Computed values

Formula  Space group  Functional  Remark  Result
RuRh  Pmma  r2SCAN+rVV10  -  conventional cell volume (Z = 2) 54.20 Å³
antiperovskite Mn3PdN  Pm-3m, No. 221  PBE  not the ground state  unit cell volume (Z = 1) 60.67 Å³
In6GeBr8  R-3, No. 148  r2SCAN+rVV10  -  unit cell volume (hexagonal axes) 1509 Å³; number of formula units Z 3
WCrO6 (tungsten chromium oxide)  P4mm, No. 99  LDA  -  unit-cell volume 101.7 Å³; number of atoms in the cell 8; volume per atom 12.71 Å³
half-Heusler ScNiBi  -  SevenNet-0 (machine-learned potential)  -  unit cell volume (12 atoms) 244.4 Å³
hcp elemental ruthenium  P63/mmc, No. 194  r2SCAN  -  cell volume V 27.09 Å³; number of atoms in the cell 2
intermetallic HfRu2In  P4/mmm, No. 123  PET-OMat-S (machine-learned potential)  -  unit cell volume 67.15 Å³; number of formula units Z 1
LaAgTe2  P-421m  HSE06  -  unit cell volume (Z = 2) 269.2 Å³
Ge3Sn3N8  R-3m, No. 166  PBEsol  -  unit cell volume (hexagonal axes) 485.7 Å³; number of formula units Z 3; volume per atom 11.56 Å³
thortveitite-type scandium pyrosilicate  -  HSE06  -  unit cell volume 253.7 Å³; number of atoms in the cell 22
K4PbTe3  I4/mcm  PET-OMAD-S (machine-learned potential)  -  unit cell volume 1134 Å³; number of formula units Z 4
LiCa4B3N6  Im-3m, No. 229  PET-OMat-S+D3(BJ) (machine-learned potential)  -  volume of the unit cell (Z = 2) 351.8 Å³; volume per atom 12.56 Å³
TiW7  P4/mmm  r2SCAN  -  volume of the unit cell 127.1 Å³; number of atoms in the cell 8
CuGeO3  Pnma  r2SCANh  -  volume of the unit cell (Z = 4) 211.4 Å³
Sn3Ge2S10  P-3m1  LDA  -  cell volume V 307.0 Å³; number of formula units Z 1; volume per atom 20.46 Å³
SrCaSi2N4  Pc, No. 7  r2SCAN  -  unit-cell volume 211.0 Å³; number of formula units Z 2
δ-titanium(II) hydride  -  PBE  -  unit-cell volume 86.34 Å³; number of atoms in the cell 12; volume per atom 7.195 Å³
intermetallic LaPt2Al2  P4/nmm, No. 129  SevenNet-0 (machine-learned potential)  -  unit-cell volume 197.4 Å³; number of atoms in the cell 10
TiMo8  C2/m  EAM (force field)  -  conventional cell volume 284.5 Å³; number of atoms in the cell 18; volume per atom 15.80 Å³
Ag2ZnGeS2Se2  Fmm2, No. 42  SevenNet-0 (machine-learned potential)  -  cell volume V (32 atoms) 766.0 Å³
CdZn4Te5 (cadmium zinc telluride)  P3m1, No. 156  PET-OMat-S (machine-learned potential)  -  unit-cell volume (20 atoms) 617.5 Å³
RbAgPuSe3 (rubidium silver plutonium selenide)  Cmcm, No. 63  r2SCAN+rVV10  -  unit cell volume (Z = 4) 676.8 Å³; volume per atom 28.20 Å³
intermetallic Ni4Ga5  C2/m, No. 12  r2SCAN  -  volume of the conventional unit cell 230.2 Å³; number of atoms in the cell 18; volume per atom 12.79 Å³
Ga2Te3  Cc  LDA  -  unit cell volume 589.0 Å³; number of atoms in the cell 20
LiCu2Bi7Sb2  P3m1  r2SCAN+rVV10  -  volume of the unit cell (Z = 1) 349.1 Å³; volume per atom 29.09 Å³
Ti3Si4C7  R3m, No. 160  SevenNet-0 (machine-learned potential)  -  cell volume V (hexagonal axes, 42 atoms) 484.2 Å³
Mo2Ni21B6 (molybdenum nickel boride)  Fm-3m, No. 225  r2SCAN  -  unit-cell volume (116 atoms) 1122 Å³; volume per atom 9.670 Å³
Sr2Cd2As3 (strontium cadmium arsenide)  C2/m, No. 12  r2SCAN+rVV10  -  unit cell volume 730.0 Å³; number of formula units Z 4
BeZn2SeS2  P3m1, No. 156  PET-OMat-S (machine-learned potential)  -  unit cell volume (6 atoms) 116.2 Å³
intermetallic Y3AgCu2  P4/mmm, No. 123  PBEsol  -  unit cell volume (Z = 1) 126.3 Å³
VCrSe4 (vanadium chromium selenide)  P2/m, No. 10  r2SCAN+rVV10  -  cell volume (6 atoms) 123.1 Å³
Cu2InAlO4 (copper indium aluminum oxide)  P-3m1, No. 164  PBE  -  unit cell volume 97.77 Å³; number of formula units Z 1